DFT results

Crystal; Space group; Case; Theory; Remark; Result
monoclinic TiRu₂FeC; No. 12; -; PBEsol; -; average volume per atom 11.8 A^3/atom
monoclinic Ca₂VN₃; No. 15; absolute temperature 300 K; r2SCAN; -; "cubic anharmonic force as a percentage of the harmonic force at classical thermal displacements 13; four-phonon share of heat-carrying phonon scattering in per cent 9; tunnelling contribution as a percentage of thermal conductivity 18"
Cmce FeSi2(110) on I41/amd BaCu2O2(112); -; -; r2SCAN+rVV10 with HSE06 band edges; -; "valence-band edge of the film above that of the substrate 1.09 eV; conduction-band edge of the film above that of the substrate 0.125 eV"
Pd(110)/1L GaS; -; -; r2SCAN+rVV10; -; "unrelaxed work of adhesion 1.28 J/m^2; out-of-plane spacing between the 2D layer and the electrode 2.07 Å; contact work function 4.77 eV"
orthorhombic Co₅Ti₆; No. 71; in the unit cell of Co₅Al₆; PBEsol; -; bulk elastic modulus 246 GPa
tetragonal Zr₃Se₂; No. 139; -; r2SCAN+rVV10; -; "unscreened free-carrier plasma energy ħω_p 3.45 eV; lowest of the three principal unscreened plasma energies 0.86 eV; lowest plasmon frequency 18.89 eV; solar absorptance of an opaque sample 56 %; VLT (10 nm film) 39 %; hyperbolic spectral bandwidth Δ(ħω) 0.17 eV"
rhombohedral CaRuGa₂; No. 166; (112̄0) surface plane, 6.3 Å slab; r2SCAN; -; work function φ 3.94 eV
Mn2Fe3Zn; P4/mmm; -; r2SCAN + spin-orbit coupling; -; μ₀M_spin 0.41 T
Mn3WN4; P-43m; -; r2SCAN, by a search for non-collinear orders; -; total magnetization from a noncollinear calculation 0.00 μB per formula unit
La6AuSe5; C2/m; -; r2SCAN+rVV10; -; "stiffness coefficient c44 49.4 GPa; stiffness coefficient c55 50.7 GPa; stiffness coefficient c66 35.2 GPa; stiffness coefficient c15 -21.2 GPa; stiffness coefficient c25 21.2 GPa; stiffness coefficient c35 0.5 GPa"
rhombohedral K₂Be₂SnF₈; No. 166; -; r2SCAN; -; "absolute value of eQV_zz/h at the beryllium nucleus 0.135 MHz; highest ν_NQR(Be) 0.067 MHz; principal component of the electric field gradient at the tin site -6.78 ×10²¹ V/m²; EFG asymmetry parameter η at the Sn site 0.00"
cubic V₃Ni₂Si; No. 227; spin-paired calculation; r2SCAN; -; "modulus of elasticity in shear 49.9 GPa; modulus of elasticity 138 GPa"
L12 ScAl₃; -; absolute temperature 600 K; r2SCAN; "metallic, and in good metals electrons carry most of the heat; by r2SCAN, their part is 120 W/(m K) at 300 K; the lattice part leaves out scattering by electrons, so may be too high"; "κ_lat 14 W/m-K; isotope-pure lattice thermal conductivity (LTC) 14 W/m-K; lattice thermal conductivity of a polycrystal with 100 nm grains 11 W/m-K; lattice thermal diffusivity 5.8 mm²/s; volumetric heat capacity at constant volume 2.35 MJ/(m³ K); heat-capacity-weighted anharmonic phonon linewidth as a percentage of frequency 0.92"
RuAl(110) on Zr-ended CaZrO3(010) (orthorhombic perovskite structure); -; -; r2SCAN+rVV10; -; vertical distance across the interface 1.49 Å
NbCuGe; I4/mmm; -; r2SCAN; -; "unscreened free-carrier plasma energy ħω_p 3.16 eV; lowest of the three principal unscreened plasma energies 2.86 eV; lowest plasmon frequency 18.97 eV; solar absorptance of an opaque sample 45 %; VLT (10 nm film) 24 %; hyperbolic spectral bandwidth Δ(ħω) 0.00 eV"
orthorhombic AgAu; No. 59; -; r2SCAN; -; "ε_2^inter(3 eV) 5.8; ε_2^inter(5 eV) 4.2"
rhombohedral CsNaO₈BrCl; No. 160; -; HSE06; -; calculated E_gap 5.70 eV
SrCa2Ag6; P6/mmm; -; r2SCAN; -; "ε_2^inter(3 eV) 3.8; ε_2^inter(5 eV) 3.7"
orthorhombic CaGeN₂; No. 19; (1 1 0) surface plane; r2SCAN+U; -; surface energy per unit area 1.50 J/m^2
rhombohedral CdPbO₃; No. 148; -; PBEsol; -; "Hill shear modulus 37.92 GPa; Hill-averaged Young's modulus 103.3 GPa; c11 217.2 GPa; c12 126.5 GPa; c13 85.98 GPa; c33 139.8 GPa"
rhombohedral Ca₃ScCoO₆; No. 167; Mg_Co, substitution level 1/4; HSE06; -; "calculated energy gap between occupied and unoccupied states 1.912 eV; net μ_spin per cell 1 μB; highest spin magnetic moment among all atomic sites 0.627 μB"
monoclinic Ti₂Ni₂SiGe; No. 11; at 12 gigapascals; PBEsol; -; average volume per atom 12.4 A^3/atom
rhombohedral CdZn₄Se₄Te; No. 160; biaxially strained by +0.8% in the (112̄0) plane; Stillinger-Weber (force field); without LO-TO splitting; ω_max(Γ) 323 cm⁻¹
Cu(001) on Ti-ended PbTiO3(100) (tetragonal perovskite structure); -; -; r2SCAN+rVV10; this method failed a lab check: a work of adhesion's change between two substrates; "work of separation (WoS) 1.27 J/m^2; W_adh (upper limit 2 × metal surface energy) 1.27 J/m^2; equilibrium contact angle 112 °"
monoclinic CsCO₂N₅; No. 15; -; r2SCAN; -; "n(N 2p) per atom summed over filled states 3.0; occupied N 2p band center relative to the valence band maximum -3.29 eV"
tetragonal BiPO₄; No. 88; -; PET-OMAD-S (machine-learned potential); -; "Hill shear modulus 37.08 GPa; Hill-averaged Young's modulus 102.4 GPa; c11 215.5 GPa; c12 137.7 GPa; c13 100.7 GPa; c33 186.8 GPa"
triclinic C₁₄H₁₀CuN₄O₆S₂; No. 2; -; r2SCAN+rVV10; -; "principal component of the electric field gradient at the copper site -15.8 ×10²¹ V/m²; EFG asymmetry parameter η at the Cu site 0.48; absolute value of eQV_zz/h at the copper nucleus 84.3 MHz; highest ν_NQR(Cu) 43.7 MHz"
hexagonal BaAg₂In; No. 194; -; r2SCAN; metallic, and in good metals electrons carry most of the heat; "Pugh ratio (K/G) 2.23; longitudinal wave speed c_L 3.08 km/s; transverse sound velocity 1.63 km/s; average sound velocity 1.82 km/s; θ_D 177 K; lower limit of lattice thermal conductivity 0.37 W/m-K"
Ba2Mn3As2O2; I4/mmm; -; r2SCAN; -; "n(As 4p) per atom summed over filled states 4.5; DOS-weighted average of E − E_F over occupied As 4p states -3.60 eV; n(O 2p) per atom summed over filled states 5.2; DOS-weighted average of E − E_F over occupied O 2p states -4.55 eV"
monoclinic Mo₄Cr₂S₄AsSe₇; No. 8; intermediate pair; MACE-MPA-0 (machine-learned potential); doubtful: it includes the strain energy of another functional's geometry; pairwise interaction energy ΔE_int (positive = repulsive) -0.173 eV
cubic ordered ZnTe₀.₇₅Se₀.₂₅; No. 215; holes; HSE06 + spin-orbit coupling; -; maximum S²σ/τ at 900 K for abs(S) ≥ 100 μV/K 33 ×10¹⁰ W/(m K² s)
Y6Sb3AsS2; C2/m; -; r2SCAN+rVV10; -; stiffness coefficient c46 19.8 GPa